First-principles data

Q: What does r2SCAN+rVV10 give for AlBCs₂S₄ (space group Pmmn, orthorhombic)?
A: The total magnetic moment is 0.00 μB per formula unit.

Q: What does MS-B86bl give for CrCuMn₂ (space group Fm3̄m, cubic) (remark: doubtful; another spin order may be lower)?
A: The total magnetic moment is 4.40 μB per formula unit.

Q: What does DFT (r2SCAN) give for Y6PdZn (space group I4/mmm)?
A: The total magnetic moment is 0.00 μB per formula unit.

Task: estimate the DFT (r2SCAN) result for F₆K₄Ru (space group R3̄c, rhombohedral).
Answer: total magnetic moment 0.00 μB per formula unit